Q: What does MACE-MPA-0 (machine-learned potential) give for YIn4N5 (C2/m)?
A: The cell volume V is 268.0 Å³, the number of atoms in the cell is 20 and the volume per atom is 13.40 Å³.